First-principles data

With GFN1-xTB (tight binding), we obtain for In3P2As [I-4m2] a volume of the unit cell of 324.5 Å³ and a number of atoms in the cell of 12.

With r2SCAN, we obtain for ZnBe$_{3}$Te$_{4}$ [P$\bar{4}$3m, cubic] a volume of the unit cell (8 atoms) of 192.8 Å³.

With r²SCAN+U, we obtain for SrNiSi$_{2}$O$_{6}$ [I4/m, tetragonal] a volume of the unit cell (40 atoms) of 535.6 Å³ and a volume per atom of 13.39 Å³.

With r²SCAN+rVV10, we obtain for Pb2Bi2S3Po2 [P-3m1] a volume of the unit cell (9 atoms) of 269.4 Å³ and a volume per atom of 29.94 Å³.

Calculations on Cr(HSeO$_{3}$)(SeO$_{3}$)·2H$_{2}$O [Pc, monoclinic] with r²SCAN+U+rVV10 yield a volume of the unit cell of 338.9 Å³ and a number of formula units Z of 2.

Calculations on L10 titanium monoaluminide with LDA yield a volume of the unit cell (2 atoms) of 30.58 Å³.

Calculations on MgBeSe$_{2}$ [P6$_{3}$mc, hexagonal] with PBE yield a volume of the unit cell of 175.6 Å³, a number of formula units Z of 2 and a volume per atom of 21.95 Å³.

Calculations on Ba$_{2}$Mg$_{4}$Sn$_{3}$Ge [P$\bar{4}$m2, tetragonal] with r2SCAN yield a volume of the unit cell of 283.0 Å³ and a number of formula units Z of 1.

Calculations on ordered AlP$_{0.6}$As$_{0.4}$ [R3m, rhombohedral] with r2SCAN yield a volume of the unit cell (hexagonal axes) of 642.1 Å³ and a number of atoms in the cell of 30.

Calculations on CaAg$_{2}$P [Cm, monoclinic] with LDA yield a volume of the unit cell (8 atoms) of 166.9 Å³ and a volume per atom of 20.86 Å³.

With r2SCAN, we obtain for A15 Nb3Al [Pm-3n] a volume of the unit cell of 139.4 Å³, a number of formula units Z of 2 and a volume per atom of 17.42 Å³.

With PBEsol, we obtain for Pd$_{3}$HgCd$_{2}$ [P4/mmm, tetragonal] a volume of the unit cell of 99.78 Å³ and a number of atoms in the cell of 6.